First-principles data

crystal; space group; system; theory; remark; result
SrBiCuSe3; P21/m; -; HSE06+SOC; -; "intrinsic thermopower along the most conductive direction at 600 K -257 μV K⁻¹; intrinsic thermopower along the most conductive direction at 900 K -165 μV K⁻¹; thermopower S at 600 K (undoped, direction of second-highest electrical conductivity) -848 μV K⁻¹; thermopower S at 900 K (undoped, direction of second-highest electrical conductivity) -584 μV K⁻¹; intrinsic Seebeck coefficient along the least conductive principal axis at 600 K -340 μV K⁻¹; intrinsic Seebeck coefficient along the least conductive principal axis at 900 K -180 μV K⁻¹"
ditin(II) oxide sulfate; P-421c; native O interstitial; DD-RSH-CAM; -; "(0/-2) CTL above the VBM 3.13 eV; (0/-2) CTL below the CBM 2.69 eV"
PbSi9C2; P3m1; -; rMS-RPBEl; -; electronic density of states near the Fermi level (within about 0.4 eV) 0.143 states/eV per atom
D022 niobium trialuminide; -; -0.8% biaxial strain in the (110) plane; PBEsol; -; "electronic density of states near the Fermi level (within about 0.2 eV) 0.160 states/eV per atom; mean carrier speed at the Fermi energy 2.920 10⁵ m/s; E(ε) − E(0) 2.183 meV per atom; average in-plane normal stress (+ tensile, − compressive) -2.844 GPa"
HgSc2Se2Te2; C2; -1.5% biaxial strain in the (001) plane; PBEsol; -; "E(ε) − E(0) 1.549 meV per atom; average in-plane normal stress (+ tensile, − compressive) -0.505 GPa"
InAlVCl6; P-31c; -; r2SCAN+U+rVV10 shifted to the HSE06 gap; -; "n_∞ 1.85; ε_∞ 3.42; n at 589 nm 1.90; Δn (long-wavelength limit) 0.017; birefringence at 589 nm 0.018; Abbe number 25"
Ni4CuGe; C2/m; -; r2SCAN; -; "Ge quadrupolar coupling magnitude 16.6 MHz; position of the highest-frequency peak in the germanium NQR spectrum 2.77 MHz"
Pd5Bi2Sb2; C2/m; -; r2SCAN; -; "V_zz(Bi) -16.2 ×10²¹ V/m²; asymmetry parameter of the electric field gradient at Bi 0.01; Bi quadrupolar coupling magnitude 166 MHz; position of the highest-frequency peak in the bismuth NQR spectrum 27.6 MHz; V_zz(Sb) -8.01 ×10²¹ V/m²; asymmetry parameter of the electric field gradient at Sb 0.79"
Ba2Lu2O5; P4/mmm; -3% biaxial strain in the (001) plane; PBEsol; -; "lowest zone-centre optic mode frequency (negative when imaginary) -32.91 cm-1; direction-averaged optical dielectric constant 4.483; directionally averaged long-wavelength refractive index 2.117; optical birefringence (extraordinary minus ordinary) 0.021"
MnP-type nickel monosilicide; Pnma; double counting: following, bands: pbesol, kelvin: 600; PBEsol+DMFT at 600 K; -; percentage of magnetic-ion-derived states at the poorer edge of the DMFT gap E_g, reported as 0 if E_g is zero or set by a wide band 0.00 %
BeCd3S4; P-43m; +0.5% biaxial strain in the (001) plane; BLYP+D3(BJ); -; static dielectric constant κ 9.4
spinel zinc cobaltite; -; partner: Pd(001); r2SCAN+rVV10; -; work of adhesion to Pd(001) (r2SCAN+rVV10) 2.20 J/m²
Ca3IrO6; R-3; -; r2SCAN+SOC; -; "magnetic anisotropy constant K 6.69 MJ/m³; magneto-crystalline anisotropy energy E_MCA 5.8 meV per magnetic atom"
ZnIn2Se2S2; P1; Li on Zn's site, in the growth that favours it most; r2SCAN+rVV10 with HSE06 band edges; further charges may be stable; midgap formation energy 0.60 eV
BaPt4Ge12; Im-3; neutral Ba vacancy, Ba-rich; r2SCAN; -; "unrelaxed E_form 4.66 eV; net magnetic moment change Δμ 0.0 μ_B"
C9H10Br2N2O3; P-1; -; HSE06; -; theoretical E_gap 4.21 eV
Y2Pd3Zn; P63/mmc; -; r2SCAN; -; "imaginary part of the interband dielectric function at 0.5 eV 46; imaginary part of the interband dielectric function at 0.75 eV 40; imaginary part of the interband dielectric function at 1 eV 38; imaginary part of the interband dielectric function at 1.25 eV 26; imaginary part of the interband dielectric function at 1.5 eV 25; imaginary part of the interband dielectric function at 2 eV 19"
NaPd3O4; Pm-3n; -; r2SCAN; -; "plasma energy ħω_p 2.96 eV; square root of the mean-square Fermi velocity 3.52 ×10⁵ m/s; ρ_0λ product 21.0 ×10⁻¹⁶ Ω m²"
Ho2Au2In; P4/mbm; -; r2SCAN; -; "λ 0.54; share of the total EPC constant due to the three lowest-frequency phonon branches 30 %; superconducting transition temperature neglecting 4f magnetic moments 0.74 K; T_c (anisotropic gap, no 4f moments) 1.0 K; superconducting transition temperature from the McMillan equation without 4f moments 0.88 K; Allen-Dynes superconducting critical temperature in the absence of 4f moments 0.90 K"
BaRuRhP2; I-4m2; -; r2SCAN; -; cell volume per atom 19.9 Å3/atom
Ga2O3 glass; -; -; r2SCAN+rVV10; a learned potential made the glass; "average Z*(Ga) 2.97 e; average Z*(O) -1.98 e"
SrGaGe; P63/mmc; -; r2SCAN; -; resistivity–mean free path product along the worst axis 36.3 ×10⁻¹⁶ Ω m²
α-quartz SiO2; P3221; Ga on Si's site next to Sn on Si's site; r2SCAN; -; (0/-1) CTL above the VBM 0.88 eV
BaPb2SnBr8; P2/m; -; r2SCAN+rVV10; -; theoretical E_gap 2.47 eV
RbWO2F3; Imma; -; r2SCAN; -; binding energy per atom relative to free atoms (SOC included) 5.16 eV per atom
Cs6O2BrCl; R3; -; r2SCAN+rVV10; -; E_f -1.55 eV per atom
HfS3/Bi2Te2S van der Waals heterostructure; -; -; r2SCAN+rVV10 with HSE06 band edges; this method failed a lab check: barrier for holes; valence-band edge of the bottom layer above that of the top layer 0.908 eV
NaIn2AcBr6; R3; -; r2SCAN+rVV10; -; "shortest Na–Br distance 2.91 Å; shortest Ac–Br distance 3.01 Å; shortest In–Br distance 3.27 Å"
SrV2O2F8; C2/m; valence-band holes; r2SCAN+SOC; The holes are so heavy that they may hop rather than move in bands, which the calculation assumes; "Seebeck coefficient S at T = 300 K and doping concentration 1e+18 cm⁻³ 813 μV K⁻¹; Seebeck coefficient S at T = 300 K and doping concentration 1e+19 cm⁻³ 614 μV K⁻¹; Seebeck coefficient S at T = 300 K and doping concentration 1e+20 cm⁻³ 417 μV K⁻¹; Seebeck coefficient S at T = 300 K and doping concentration 1e+21 cm⁻³ 223 μV K⁻¹"
NiTiS2; Pnma; -; r2SCAN; -; resistivity–mean free path product along the worst axis 638 ×10⁻¹⁶ Ω m²
monolayer GaSe on a TiN(110) electrode; -; -; r2SCAN+rVV10; the sheet didn't stay whole; "work of separation without relaxation 1.52 J/m²; interfacial spacing 2.61 Å; work function Φ of the contact 3.08 eV; shift of the vacuum level caused by the 2D overlayer 1.16 eV"
SrMgCoF6; P-31c; (10-12) slab, terminated by 2 F over 2 F and MgCo; r2SCAN+U; -; "offset of occupied surface levels above the VB edge 0.25 eV; direction-averaged surface stress (tensile positive) 0.7 N/m"